First-principles data

We ran DFT-PBE on a neutral Si-site vacancy (V$_\text{Si}$) in beta-Si$_3$N$_4$ [P6$_3$/m] (supercell size: 28 atoms) (remark: doubtful: the moment doesn't fit the electron count, so bands are partly filled on this k-mesh) and found that its net spin magnetic moment per cell is 3.885 μB and its largest atomic spin magnetic moment is 0.649 μB.

We ran DFT-PBE on Mn substituting for Sc in ScSbO4 [Cmmm] (1 in 4) and found that its net spin magnetic moment per cell is 3.969 μB and its largest atomic spin magnetic moment is 3.570 μB.

When a neutral Al-site vacancy (V$_\text{Al}$) in rhombohedral ScIn$_2$AlO$_6$ [R3] (supercell size: 40 atoms) is calculated with DFT-PBEsol, the net spin magnetic moment per cell is 3 μB and the largest atomic spin magnetic moment is 0.321 μB.

We ran B3LYP on a neutral Rb-site vacancy (V$_\text{Rb}$) in cubic CsRbPdCl$_6$ [F$\bar{4}$3m] (supercell size: 36 atoms) (remark: doubtful) and found that its net spin magnetic moment per cell is 1 μB.

When a neutral Ti-site vacancy (V$_\text{Ti}$) in tetragonal ordered BaZr$_{0.5}$Ti$_{0.5}$O$_3$ [P4mm] (supercell size: 40 atoms) is calculated with r2SCAN+D3(BJ)-ATM, the net spin magnetic moment per cell is 4 μB and the largest atomic spin magnetic moment is 0.847 μB.

When Fe substituting for Co in delafossite PdCoO2 [R-3m] (14.3% Fe) is calculated with PW91 (remark: doubtful), the net spin magnetic moment per cell is 0.747 μB.

We ran r2SCAN+D3(BJ) on a Ge dopant on a P site (Ge$_\text{P}$) (next to 1 Ga and 3 In) in rhombohedral ordered In$_{0.5}$Ga$_{0.5}$P [R3m] (doped with 25% germanium) (remark: doubtful) and found that its net spin magnetic moment per cell is 0.306 μB and its largest atomic spin magnetic moment is 0.124 μB.

When a neutral Sb vacancy in Li2TaSbO6 [R3] (40-atom cell) is calculated with DFT (LDA), the net spin magnetic moment per cell is 5 μB and the largest atomic spin magnetic moment is 0.756 μB.

We ran DFT-PBE on a neutral P-site vacancy (V$_\text{P}$) in beta-Li$_3$PO$_4$ [Pmn2$_1$] (supercell size: 32 atoms) and found that its net spin magnetic moment per cell is 5 μB and its largest atomic spin magnetic moment is 1.105 μB.

When a neutral In-site vacancy (V$_\text{In}$) in InAs (supercell size: 32 atoms) is calculated with DFT-PBEsol (remark: doubtful), the net spin magnetic moment per cell is 0.339 μB and the largest atomic spin magnetic moment is 0.020 μB.

When a C dopant on a N site (C$_\text{N}$) (next to 4 Ge) in rhombohedral ordered Ge$_{2.5}$Si$_{0.5}$N$_4$ [R$\bar{3}$m] (1/16 substitution) is calculated with PBE+D3 (remark: doubtful), the net spin magnetic moment per cell is 0.115 μB and the largest atomic spin magnetic moment is 0.020 μB.

When a Ba dopant on a Rb site (Ba$_\text{Rb}$) in tetragonal ordered Rb$_{0.5}$K$_{0.5}$Br$_{0.5}$I$_{0.5}$ [P4/mmm] (doped with 12.5% barium) is calculated with PBE+D3 (remark: doubtful), the net spin magnetic moment per cell is 0.000 μB and the largest atomic spin magnetic moment is 0.000 μB.

When Ca substituting for Sc in wolframite-type ScTaO4 [P2/c] (1 in 4) is calculated with AM05, the net spin magnetic moment per cell is 0.999 μB and the largest atomic spin magnetic moment is 0.130 μB.

We ran DFT (LDA) on a neutral O-site vacancy (V$_\text{O}$) (site 4 of 6) in tetragonal Ba$_2$SrTi$_3$O$_9$ [P4mm] (supercell size: 30 atoms) and found that its net spin magnetic moment per cell is 0.002 μB and its largest atomic spin magnetic moment is 0.001 μB.

We ran PBEsol+D3 on a Si dopant on a N site (Si$_\text{N}$) (site 6 of 6) in trigonal InAl$_5$N$_6$ [P3m1] (1/24 substitution) (remark: doubtful) and found that its net spin magnetic moment per cell is 0.124 μB and its largest atomic spin magnetic moment is 0.020 μB.

When Au substituting for Cd (next to 3 S and 1 Se) in Cd2SSe [P3m1] (1 in 18) is calculated with DFT-PBE (remark: doubtful), the net spin magnetic moment per cell is 0.217 μB and the largest atomic spin magnetic moment is 0.050 μB.